DFT results

Task: estimate the r2SCAN meta-GGA result for CdZnS2 in #115.
Answer: elastic shear modulus 24 GPa and Young's modulus 65 GPa

Q: What does r2SCAN+rVV10 give for LaPuO2I2 in #99?
A: The largest sphere-integrated spin magnetisation is 4.36 Bohr magnetons.

Q: What does r2SCAN meta-GGA give for Pd21Ge8 in #88?
A: The Pd 4d electron count per atom (filled states) is 9.3, the normalized first moment of the occupied Pd 4d projected density of states about EF is -3.11 eV, the Ge 4s electron count per atom (filled states) is 1.4, the normalized first moment of the occupied Ge 4s projected density of states about EF is -9.52 eV, the Ge 4p electron count per atom (filled states) is 2.7 and the normalized first moment of the occupied Ge 4p projected density of states about EF is -4.39 eV.

Task: estimate the HSE06 hybrid DFT result for BiAsTeSe2 in #160.
Answer: calculated Eg 0.7 eV